Simulation summary

Q: What does DFT-r2SCAN give for Ga substituting for Sb in SrZn3Sb3 (space group R-3) (1 in 12)?
A: The cell length c is 23.75 Å, the mean dopant-site bond length (CN = 4) is 2.612 Å and the relative change in mean atomic volume is -0.409 %.